DFT results

GeIr2O7 in P21/c
functional: r2SCAN+rVV10
unit cell volume (40 atoms): 403.2 Å³

BaPdSe2O6 in C2/c
functional: r2SCAN+rVV10
unit cell volume (40 atoms): 670.8 Å³

BaBC3N3 in R-3c
functional: r2SCAN
unit cell volume (hexagonal axes): 747.8 Å³
number of atoms in the cell: 48

2H-GaAs
functional: PBE+D3(BJ)
unit cell volume (Z = 2): 92.67 Å³
volume per atom: 23.17 Å³

2H-VSe2
functional: rVV10
unit cell volume (Z = 2): 126.5 Å³

TlI-type TlBr
functional: r2SCAN+rVV10
unit cell volume: 261.5 Å³
number of atoms in the cell: 8
volume per atom: 32.69 Å³

Al4P2AsSb in R3m
functional: PET-OMat-S (machine-learned potential)
unit cell volume (hexagonal axes, 24 atoms): 566.8 Å³
volume per atom: 23.62 Å³

Co3Ta3Ge2Si in P-6
functional: PBEsol
unit cell volume (Z = 1): 121.5 Å³